formula, symmetry, case, functional, remark, result
tetragonal SnAu3Ba2Ge4, No. 115, -, r2SCAN meta-GGA, -, density of states at the Fermi level with spin-orbit coupling 0.32 per eV per atom
rhombohedral Ga2Cu7Ca3, No. 166, -, r2SCAN meta-GGA, -, formation energy from the elements -0.19 eV atom⁻¹
tetragonal ZnZrSc4(110) surface, No. 123, slab thickness = 9.1 Å, r2SCAN+D3(BJ)-ATM, -, calculated electronic band gap 0.00 eV
La2Ni4BiAs3, P-4m2, -, r2SCAN meta-GGA, -, ρ_calc 8.61 g/cm^3
RbNaNiAs2, Cmcm, -, r2SCAN meta-GGA, -, EFG Vzz (As) 18.4 ×10²¹ V/m²; As-site field-gradient asymmetry parameter 0.15; modulus of the arsenic nuclear quadrupole coupling e²Qq/h 138 MHz; highest NQR transition frequency for As 69.5 MHz
K2V8O21, C2/m, -, r2SCAN meta-GGA, -, EFG Vzz (K) 2.29 ×10²¹ V/m²; K-site field-gradient asymmetry parameter 0.48; modulus of the potassium nuclear quadrupole coupling e²Qq/h 3.34 MHz; highest NQR transition frequency for K 1.74 MHz
monoclinic SnAuNb3, No. 11, -, r2SCAN meta-GGA, -, 450 nm reflectance 53 %; 550 nm reflectance 55 %; 633 nm reflectance 57 %; 650 nm reflectance 58 %
trigonal MgCsSbCl6, No. 149, -, v2-sregTM, -, calculated electronic band gap 3.59 eV
orthorhombic Ca3GeSe4, No. 25, -, r2SCAN+rVV10, -, mean atoms-in-molecules (AIM) basin volume for Ca 13.7 Å3; mean atoms-in-molecules (AIM) basin volume for Ge 19.9 Å3; mean atoms-in-molecules (AIM) basin volume for Se 35.2 Å3
rhombohedral ZnTe, No. 160, -, DFT (PBEsol), -, lowest Γ-point phonon frequency excluding acoustic modes (imaginary reported as negative) 29.28 cm^-1
La3NiPt2Sn3, P-62m, -, r2SCAN meta-GGA, -, imaginary dielectric function ε2 (interband only) at 0.5 eV 40; imaginary dielectric function ε2 (interband only) at 0.75 eV 43; imaginary dielectric function ε2 (interband only) at 1 eV 37; imaginary dielectric function ε2 (interband only) at 1.25 eV 26; imaginary dielectric function ε2 (interband only) at 1.5 eV 31; imaginary dielectric function ε2 (interband only) at 2 eV 19
orthorhombic Ni5Ti, No. 65, -, HSE03, without LO-TO splitting, maximum zone-center phonon frequency (no LO-TO splitting) 273 cm^-1
tetragonal AgPd12Ti3, No. 123, -, r2SCAN meta-GGA, -, formation energy from the elements -0.53 eV atom⁻¹
CaGe2B2O8, P-1, (011) surface, r2SCAN+rVV10, -, γ_surf 0.96 J m⁻²
cubic Re3Si, No. 223, -, PET-OMat-S (machine-learned potential), -, lowest Γ-point phonon frequency excluding acoustic modes (imaginary reported as negative) -55.27 cm^-1
tetragonal AlVIr2, No. 123, -, r2SCAN meta-GGA, -, fractional change in magnetic moment per fractional change in volume 3.68; inverse volume compressibility 261 GPa
La(SeO3)F, P21/c, -, r2SCAN meta-GGA, -, "5d orbital population per La atom (occupied states) 1.0; lanthanum 5d band centre (filled states only, valence band top at zero) -3.23 eV; 4f orbital population per La atom (occupied states) 0.2; lanthanum 4f band centre (filled states only, valence band top at zero) -2.27 eV; 4p orbital population per Se atom (occupied states) 2.1; selenium 4p band centre (filled states only, valence band top at zero) -4.50 eV"
P-4m2 HgCdTe2(001) [zincblende (100)] on Fm-3m LiH(100), -, -, r2SCAN+rVV10, -, ideal work of separation (W_sep) 0.306 J m⁻²; shortest nearest-neighbour distance across the interface 2.09 Å; interfacial dipole shift 1.01 eV
orthorhombic PtPd2V2, No. 65, -, r2SCAN+SOC, -, orbital moment μL of V for spins parallel to the c axis 0.003 Bohr magnetons
hcp Ta, -, -, HSE06 hybrid DFT, doubtful, mean Fermi velocity ⟨vF⟩ 5.733 10⁵ m/s
Sr3AlO4F, I4/mcm, -, r2SCAN meta-GGA, -, average volume per atom 14.1 Å³ per atom
orthorhombic PtNi4Co2Mn, No. 42, -, MACE-MPA-0 (machine-learned potential), -, formation energy from the elements -0.06 eV atom⁻¹
trigonal Sn2Rh3Sc, No. 164, -, r2SCAN meta-GGA, -, net spin moment 0.00 Bohr magnetons per atom
orthorhombic MgCaSrAs2, No. 36, -, r2SCAN+rVV10, without LO-TO splitting, maximum zone-center phonon frequency (no LO-TO splitting) 304 cm^-1